crystal & theory & interface energy [J/m²] \\
\hline
MoNi4 on AlGaN2(10-10) & DFT-r2SCAN & 2.03 \\
Ru$_2$Si/N-terminated diamond(100) Schottky contact & DFT-r2SCAN & 3.42 \\
ScGa$_2$/AlN(0001) Schottky contact & DFT-r2SCAN & 1.58 \\
Mg$_3$La/GaN(000$\bar{1}$) Schottky contact & DFT-r2SCAN & -0.18 \\
WN/c-BN(001) Schottky contact & DFT-r2SCAN & 1.18 \\
NbSi$_2$/ZnO(0001) Schottky contact & DFT-r2SCAN & -0.24 \\
Gd$_3$Si$_5$/GaSb(100) Schottky contact & DFT-r2SCAN & 0.281 \\
ZrNi3 on CdZnTe2(110) & DFT-r2SCAN & 0.94 \\
VSi$_2$/Si(110) Schottky contact, with interfacial B & DFT-r2SCAN & 1.64 \\
V2H on AlN(0001) & DFT-r2SCAN & 2.24 \\
In/InAlP$_2$(001) Schottky contact & DFT-r2SCAN & 0.405 \\
VB2 on SiGe(110) & DFT-r2SCAN & 1.57 \\
Ti5Ge3 on CdTe(001) & DFT-r2SCAN & 0.692 \\
ScCu$_2$Ga/BP(001) Schottky contact & DFT-r2SCAN & 0.70 \\
Ru$_2$Si/GaP(100) Schottky contact & DFT-r2SCAN & 0.684 \\
TiSi$_2$/CdS(10$\bar{1}$0) Schottky contact & DFT-r2SCAN & 0.583 \\
V/Ga$_2$AsP(001) Schottky contact & DFT-r2SCAN & -0.0692 \\
TiH$_2$/GaN(0001) Schottky contact & DFT-r2SCAN & -0.78 \\
AuGa/GaN(000$\bar{1}$) Schottky contact & DFT-r2SCAN & 1.21 \\
Sb/O-terminated diamond(100) Schottky contact & DFT-r2SCAN & -1.34 \\
VPd3 on InP(110) & DFT-r2SCAN & -0.38 \\
CuS2 on GaN(10-10) & DFT-r2SCAN & 0.85 \\
Mo$_3$Si/AlSb(001) Schottky contact & DFT-r2SCAN & 1.83 \\
ScCu on GaN(10-10) & DFT-r2SCAN & -1.56 \\
Ag$_3$Sb/β-Ga$_2$O$_3$(100) Schottky contact & DFT-r2SCAN & 0.93 \\
MgRh/GaN(0001) Schottky contact & DFT-r2SCAN & 1.48 \\
La$_2$Sn$_5$/BAs(001) Schottky contact & DFT-r2SCAN & -0.13 \\
Ru$_2$Si/GaN(10$\bar{1}$0) Schottky contact & DFT-r2SCAN & 1.87 \\
Nb5Si3 on SiGe(001) & DFT-r2SCAN & 1.48 \\
V/InP(100) Schottky contact & DFT-r2SCAN & -0.539 \\
VIr$_3$/BeTe(001) Schottky contact & DFT-r2SCAN & 1.45 \\
VNi$_2$Ga/AlAs(001) Schottky contact & DFT-r2SCAN & 0.58 \\